Simulation summary

Calculations on B₁₂Ge₂C [Cm] with GGA-PBEsol yield a unit cell volume of 281.8 Å³ and a number of atoms in the cell of 30.
Calculations on ThMn₂O₆ [P3̄1m] with r²SCAN+U yield a unit cell volume (9 atoms) of 106.4 Å³.
Calculations on half-Heusler NiMgSb with r²SCAN yield a unit cell volume (12 atoms) of 219.6 Å³.
With GGA-PBEsol, we obtain for Pt₂Mo₂Ti₃Hf [I4mm] a volume of the conventional unit cell of 254.0 Å³ and a number of formula units Z of 2.